First-principles data

Crystal	Symmetry	Case	Functional	Remark	Result
Y2Ni2Au	Cmmm	-	r²SCAN	-	field gradient Vzz (Y) 4.18 ×10²¹ V/m²; field gradient's asymmetry (Y) 0.90; field gradient Vzz (Ni) 4.69 ×10²¹ V/m²; field gradient's asymmetry (Ni) 0.69; quadrupole coupling size (Ni) 18.4 MHz; highest NQR line (Ni) 9.89 MHz
V4WRu5	P4/mmm	-	r²SCAN	-	reflectance (450 nm) 63 %; reflectance (550 nm) 60 %; reflectance (633 nm) 59 %; reflectance (650 nm) 59 %
PtS	P42/m	(001)-oriented surface, outermost layer half a plane of Pt, subsurface 2 S	r²SCAN	-	filled surface states above valence top 0.21 eV; empty surface states below conduction bottom 0.11 eV; tensile surface stress averaged over directions 0.3 N/m
BaCu2P4	Fddd	-	HSE06 with spin–orbit coupling	-	undoped Seebeck coefficient (c, 300 K) 7 μV/K; undoped Seebeck coefficient (c, 600 K) 6 μV/K; undoped Seebeck coefficient (c, 900 K) -4 μV/K
Au2In3Sn	R3m	-	r²SCAN	-	interband ε2 (0.5 eV) 85; interband ε2 (0.75 eV) 33; interband ε2 (1 eV) 21; interband ε2 (1.25 eV) 20; interband ε2 (1.5 eV) 26; interband ε2 (2 eV) 36
Y2VO5	C2/c	-	r²SCAN+U	-	shear modulus 49.8 GPa; Young's modulus 127 GPa; Poisson ratio 0.28; density 4.57 g/cm³; hydrostatic bulk modulus 93.1 GPa; universal anisotropy index 0.88
Ga2V2O7	C2/c	(10-1)-oriented surface, outermost layer 2 O, subsurface V (out of GaV), Ga (out of GaV) and O	r²SCAN+U	-	outer atoms move out from slab middle (O) 0.31 Å
Sc4NiIr2	R-3m	-	r²SCAN	-	absorption of a small sphere in water (400 to 700 nm) 18 μm²/μm³; absorption of a small sphere in water (700 to 1350 nm) 5.4 μm²/μm³
CGe3	P-4m2	-	r²SCAN	metallic, and in good metals electrons carry most of the heat; the lattice part leaves out scattering by electrons, so may be too high	lowest optical phonon at the zone centre (negative if imaginary) 111.0 cm⁻¹; mean lattice thermal conductivity at 300 K 41.45 W/(m K); lattice thermal conductivity across the c axis at 300 K 42.53 W/(m K); lattice thermal conductivity along the c axis at 300 K 39.28 W/(m K); mean lattice thermal conductivity at 300 K with a single isotope of each element 49.93 W/(m K)
ordered Sn0.25Ge0.75O2	C2/m	uniaxial strain ε = +1% along [100]	rigid-ion Morse (force field)	-	energy relative to the unstrained cell 0.894 meV/atom; uniaxial stress, positive in tension 2.861 GPa
ordered Be2Hf0.25Ti0.75	Fmmm	in the unit cell of Be8HfZr3	r²SCAN+SOC	-	density of states within about 0.4 eV of the Fermi level 0.654 states/eV per atom
Mo8TcS15	P3m1	-	r²SCAN+rVV10	-	net moment 0.00 μB/atom
Cs2CrCl5	P4/mmm	-	r²SCAN+U+rVV10	-	Neel temperature 12 K; mean field temperature 49 K; Curie Weiss temperature -49 K; magnon bandwidth 8.4 meV; fastest magnon speed 6.0 km/s; slowest magnon speed 1.2 km/s
SnPdTe3S	Cm	-	HSE06+D3(BJ)	doubtful; without LO-TO splitting	top optical phonon 241 cm-1
crystalline Hf3NbN4 on amorphous ZrO2 with 7 O/nm² between them	-	-	r²SCAN	a learned potential made the glass; this method failed its lab check	effective work function 4.362 eV
Ag3Mn3TiS8	R-3m	-	r²SCAN	-	resistivity times mean free path along worst axis 64.8 ×10⁻¹⁶ Ω m²; spin polarisation of current 100 %